When ZnCdV2O7 (C2) is calculated with DFT-PBEsol, the formation energy is -2.03 eV/atom.

When Y2ZrGaN (No. 123) is calculated with DFT-r2SCAN, the states at the Fermi level is 0.38 per eV per atom.

We ran DFT-r2SCAN on Fe7Co4Ga (P-1) and found that its site moments (Ga) is -0.09 μB.

When AgSi2BO6 (C2/c) (at 600 K) is calculated with DFT-r2SCAN, the cubic forces at classical thermal displacements percent of harmonic is 19, the four phonon percent of heat carrying phonons scattering is 24 and the tunnelling percent of conductivity is 37.

We ran r2SCAN+rVV10 on hexagonal CrSb(0001) grown on hexagonal AlN(11-20) and found that its shortest distance across is 1.99 Å and its interface dipole is -0.457 eV.

When half-Heusler TmNiSb is calculated with DFT-r2SCAN, the strongest infrared line is 182 cm-1, the strongest infrared line's intensity is 304 km/mol, the total infrared intensity is 347 km/mol and the highest polar longitudinal frequency is 197 cm-1.

We ran r2SCAN + SOC on electrons as charge carriers in BaDy2PdO5 (No. 127) and found that its highest power factor over relaxation time (300 K) is 18 ×10¹⁰ W/(m K² s), its highest power factor over relaxation time (600 K) is 23 ×10¹⁰ W/(m K² s) and its highest power factor over relaxation time (900 K) is 21 ×10¹⁰ W/(m K² s).

When Ba3SeF3 (No. 148) is calculated with r2SCAN+rVV10 and r2SCAN, the electron Frohlich coupling is 2.52, the electron polaron binding is 75 meV, the electron polaron mass is 1.9 m_e and the mean longitudinal polar phonon is 29 meV.

When Cu5Ga6 (No. 71) is calculated with DFT-r2SCAN, the plasma frequency is 7.21 eV, the rms Fermi velocity is 10.1 ×10⁵ m/s, the resistivity times mean free path is 10.2 ×10⁻¹⁶ Ω m², the lowest plasma frequency is 6.44 eV, the highest plasma frequency is 8.06 eV and the resistivity times mean free path along best axis is 8.46 ×10⁻¹⁶ Ω m².

When TlCu2Se2 (I4/mmm) is calculated with r2SCAN+rVV10, the calculated band gap is 0.00 eV.

When NiCo2Ir2ZnGa2 (P4mm) is calculated with DFT-r2SCAN, the density of states within about 0.2 eV of the Fermi level is 0.445 states/eV per atom, the spin polarisation near the Fermi level is -39.26 % and the largest spin moment on one atom is 1.263 μB.

We ran DFT-r2SCAN on Na2PaIrO6 (No. 12) and found that its plasma frequency is 1.27 eV, its rms Fermi velocity is 1.68 ×10⁵ m/s, its resistivity times mean free path is 52.6 ×10⁻¹⁶ Ω m², its lowest plasma frequency is 0.34 eV, its highest plasma frequency is 1.64 eV and its resistivity times mean free path along best axis is 34.4 ×10⁻¹⁶ Ω m².

When C11H13NO3S (P-1) is calculated with r2SCAN+rVV10, the energy above hull is 207 meV/atom, the cohesive energy is 4.77 eV/atom and the density is 1.55 g/cm³.

We ran DFT-r2SCAN on Ba2MgAu (No. 123) and found that its field gradient Vzz (Ba) is 0.07 ×10²¹ V/m², its field gradient's asymmetry (Ba) is 0.00, its quadrupole coupling size (Ba) is 0.391 MHz, its highest NQR line (Ba) is 0.196 MHz and its field gradient Vzz (Mg) is -0.03 ×10²¹ V/m².

We ran PBEsol+DMFT at 600 K with a fixed double counting on BaCo3N2 (P-3m1) (double counting: fixed, bands: pbesol, kelvin: 600) and found that its magnetic ions' share of the states at the poorer edge of the gap by DMFT, taken as 0 if there is no gap or a wide band sets it is 0.00 %.

When a vacancy on the O sublattice (V_O) in wolframite-type magnesium molybdate (site 4g at 0.28 0.39 0.06) is calculated with r2SCAN with HSE06 band edges (remark: further charges may be stable), the zero phonon line (hole capture at charge +1) is 2.86 eV, the relaxation energy (hole capture at charge +1) is 1.11 eV, the mean phonon energy (hole capture at charge +1) is 67 meV, the lower bound on the Huang Rhys factor (hole capture at charge +1) is 16.7, the classical barrier to nonradiative capture (hole capture at charge +1) is 0.68 eV and the emission peak if radiative (hole capture at charge +1) is 1.74 eV.

We ran DFT-r2SCAN on the (110) facet of WCoPt (No. 44) (10.9 Å film) and found that its surface energy is 2.45 J/m2.

We ran DFT-r2SCAN on La3LuNa4O4 (No. 107) and found that its formation energy is -2.03 eV/atom.

When TlGeSbO6 (No. 163) is calculated with r2SCAN shifted to the HSE06 gap, the calculated onset above band gap is 0.17 eV, the onset of direct absorption at 10 per μm is 4.18 eV, the direct absorption at 589 nm is 0.00 per μm and the efficiency of an ideal solar cell 0.5 μm thick by direct absorption is 12.3 %.

We ran DFT-r2SCAN on YNi5Si2 (No. 71) and found that its mean Bader basin volume (Y) is 14.3 Å³, its mean Bader basin volume (Ni) is 13.2 Å³ and its mean Bader basin volume (Si) is 12.4 Å³.

We ran DFT-r2SCAN on Cs2RbNp3O12 (R-3m) and found that its energy above hull is 22 meV/atom, its cohesive energy is 5.36 eV/atom, its density is 6.05 g/cm³ and its formation energy with spin-orbit coupling is -2.670 eV/atom.

When Ba3Co4Si16 (I4/mmm) is calculated with DFT-r2SCAN, the states at the Fermi level per eV per atom of its element (Ba 5d) is 0.33, the states at the Fermi level per eV per atom of its element (Co 3d) is 0.73 and the states at the Fermi level per eV per atom of its element (Si 3p) is 0.43.

We ran r2SCAN+rVV10 on OsTe2Cl12 (No. 2) and found that its sizes of spin moments (with spin-orbit coupling, Os) is 1.05 μB.

When CaLaCr2O6 (No. 31) is calculated with r2SCAN+DMFT at 600 K with no U on the anions (remark: as a metal, which may be false), the weight of the conductivity under 0.5 eV by DMFT, as a share of the bands' is 18 %, the daylight transmittance of a metal's 10 nm film by DMFT is 75 %, the solar absorptance of a metal's flat surface by DMFT is 81 %, the absorption coefficient at 633 nm by DMFT is 6.9 per μm, the reflectance at 633 nm by DMFT is 18 % and the gap of the paramagnet in DMFT's optics is 0.0 eV.